Simulation summary

At the r2SCAN+U level, CoMnV4O12 (P1) shows a net moment of 8.00 μB/formula unit. At the HSE06 level, AuFeClBr3 (P1) shows a net moment of 0.00 μB/formula unit.